First-principles data

Compound & Space group & Functional & Result \\
\hline
Fe6Pd12N & R-3m & r²SCAN & Fe 3d partial density of states at the Fermi level per eV per Fe atom 0.70; Pd 4d partial density of states at the Fermi level per eV per Pd atom 0.34; N 2p partial density of states at the Fermi level per eV per N atom 0.24 \\
CaIn2Si2 & P-3m1 & PET-OMAD-S (machine-learned potential) & average volume per atom 23.7 Å^3/atom \\
La2Pt3In4 & Pnma & r²SCAN & 5d orbital population per La atom (occupied states) 2.0; La 5d-band center vs. EF (occupied states) -2.73 eV; 4f orbital population per La atom (occupied states) 0.2; La 4f-band center vs. EF (occupied states) -2.00 eV; 5d orbital population per Pt atom (occupied states) 9.0; Pt 5d-band center vs. EF (occupied states) -3.30 eV \\
Ti2InC MAX phase & - & revPBE & elastic stiffness c33 231 GPa; elastic stiffness c44 81.1 GPa; elastic stiffness c66 105 GPa \\